Simulation summary

Within r2SCAN, against HSE06's band edges, P on S's site in TeSO4 (Cc) is found to have a defect's deepest level, from the nearer band edge of 2.07 eV and a dopant acceptor level above the valence-band top of 2.07 eV.